Calculated properties

r2SCAN+rVV10 with HSE06 band edges run on Rb2CuTaSe4 (Fddd), Cu vacancy, in the growth that favours it most (remark: further charges may be stable) finished: formation energy with Fermi level in mid gap = 0.10 eV
r2SCAN+rVV10 with HSE06 band edges run on NbAu3Te4 (P-43m, No. 215), Nb-site vacancy (V(Nb)), in the growth that favours it most (remark: further charges may be stable) finished: formation energy with Fermi level in mid gap = 1.76 eV
r2SCAN with HSE06 band edges run on CdZn4S5 (P3m1), In on Cd's site, site 1a at 0 0 0, in the growth that favours it most (remark: further charges may be stable) finished: formation energy with Fermi level in mid gap = -0.28 eV
r2SCAN with HSE06 band edges run on V2Zn4O9 (P21, No. 4), native O interstitial (O(i)), in the growth that favours it most finished: formation energy with Fermi level in mid gap = 2.44 eV